{"compound": "Na2CaMgBi2", "space_group": "Pmc21", "method": "r2SCAN+rVV10", "energy above hull [meV/atom]": 0.0, "cohesive energy [eV/atom]": 2.60, "density [g/cm³]": 5.03, "formation energy with spin-orbit coupling [eV/atom]": -0.683}
{"compound": "CsPbBrF2", "space_group": "Cmcm, #63", "method": "DFT-r2SCAN", "energy above hull [meV/atom]": 25, "cohesive energy [eV/atom]": 3.64, "density [g/cm³]": 5.52, "formation energy with spin-orbit coupling [eV/atom]": -2.252}
{"compound": "I-42d CuAlS2(110) on P-4m2 Si3Ge(112) [diamond structure (110)]", "method": "r2SCAN+rVV10 with HSE06 band edges", "valence offset (film less substrate) [eV]": -1.47, "conduction offset (film less substrate) [eV]": 0.839}
{"compound": "RbIrSe2", "space_group": "R-3m, #166", "method": "DFT-PBEsol", "lowest optical phonon at the zone centre (negative if imaginary) [cm⁻¹]": 72.57, "mean lattice thermal conductivity at 300 K [W/(m K)]": 5.894, "lattice thermal conductivity across the c axis at 300 K [W/(m K)]": 7.818, "mean lattice thermal conductivity at 300 K with a single isotope of each element [W/(m K)]": 6.058}
{"compound": "V3Te2", "space_group": "I4/mmm, #139", "system": "two-dimensional (2D) nanosheet, 2 ML", "method": "rVV10", "cleavage energy [J/m²]": 0.54}
{"compound": "NaBi2IrO6", "space_group": "P21/c, #14", "method": "DFT-r2SCAN", "volume [Å³ per atom]": 13.6}
{"compound": "BaBiSnF7", "space_group": "P4/nmm, #129", "method": "DFT-r2SCAN", "volume [Å³ per atom]": 15.2}
{"compound": "C18H10N2O", "space_group": "P-1, #2", "method": "r2SCAN+rVV10", "mean Bader charge (C) [e]": 0.16, "mean Bader charge (H) [e]": 0.08, "mean Bader charge (O) [e]": -1.18, "mean Bader charge (N) [e]": -1.28}